DFT results

With PBE, we obtain for GeSi5 (space group P3m1) a cell volume V (Z = 1) of 126.1 Å³ and a volume per atom of 21.02 Å³.
With PBE, we obtain for Cd4ZnSe2Te3 (space group Imm2) a cell volume V of 648.0 Å³ and a number of atoms in the cell of 20.
With r2SCAN, we obtain for CoNi5Pt2 (space group I4/mmm) a cell volume V (Z = 2) of 190.9 Å³.
With revPBE, we obtain for β-quartz germanium(IV) oxide (space group P6_222) a conventional cell volume of 156.2 Å³ and a number of atoms in the cell of 9.